Calculated properties

Crystal & Symmetry & Method & Result \\
\hline
Ni2 Ru1 Si5 Ti2 & P4/mmm, No. 123 & PET-OMat-S (machine-learned potential) & cell volume 129.8 Å³; number of formula units Z 1 \\
Ir4SiGe3 & I4mm & DFT (PBE) & conventional cell volume (16 atoms) 242.8 Å³ \\